Simulation summary

Sn3Ge8Si in P3m1, sheared by +2.25% between the [11-20] and [0001] axes
functional: GFN1-xTB (tight binding)
lowest q = 0 optical phonon frequency ν_opt (minus sign if imaginary): 24.29 cm⁻¹

MgZrCuZn in F-43m
functional: PET-MAD-S 1.6 (machine-learned potential)
lowest q = 0 optical phonon frequency ν_opt (minus sign if imaginary): 117.3 cm⁻¹

CdI2-type tin diselenide
functional: CHGNet 0.3.0+D3(BJ) (machine-learned potential)
remark: doubtful: it relaxed to a cell whose proportions differ from the given one's by over 8%
lowest q = 0 optical phonon frequency ν_opt (minus sign if imaginary): 79.71 cm⁻¹

Pd2CuSn4 in R-3m, sheared by +5.4% between the [0001] and [1-100] axes
functional: HSE06
lowest q = 0 optical phonon frequency ν_opt (minus sign if imaginary): 46.82 cm⁻¹

CeScSi in I4/mmm, -1% isotropic strain within the (001) plane
functional: PBEsol
lowest q = 0 optical phonon frequency ν_opt (minus sign if imaginary): 64.90 cm⁻¹

Bi2OS2 in P4/nmm, +2% biaxial strain in the (001) plane
functional: rVV10
lowest q = 0 optical phonon frequency ν_opt (minus sign if imaginary): -50.23 cm⁻¹

Ba2TiS2Te2 in I4/mmm
functional: PET-OMat-S (machine-learned potential)
lowest q = 0 optical phonon frequency ν_opt (minus sign if imaginary): -104.7 cm⁻¹

chromium disilicide (CrSi2) in P4/mmm
functional: PET-OMat-S (machine-learned potential)
remark: not the ground state
lowest q = 0 optical phonon frequency ν_opt (minus sign if imaginary): 198.5 cm⁻¹

Ba2WO5 in Pnma, +2% axial strain in the [001] direction
functional: r2SCAN
lowest q = 0 optical phonon frequency ν_opt (minus sign if imaginary): 44.17 cm⁻¹
ε_∞ (isotropic average): 4.205
orientationally averaged refractive index in the long-wavelength limit: 2.051

CsMg4PAs2 in P4/mmm, at 4.5 GPa
functional: r2SCAN
lowest q = 0 optical phonon frequency ν_opt (minus sign if imaginary): 67.15 cm⁻¹
ε_∞ (isotropic average): 6.635
orientationally averaged refractive index in the long-wavelength limit: 2.576

ordered RbNa0.5Li0.5S in P-4m2, in the K2NaLiS2 lattice
functional: PET-OMat-S (machine-learned potential)
lowest q = 0 optical phonon frequency ν_opt (minus sign if imaginary): 69.10 cm⁻¹

ScIrCoGa in F-43m
functional: r2SCAN
lowest q = 0 optical phonon frequency ν_opt (minus sign if imaginary): 176.9 cm⁻¹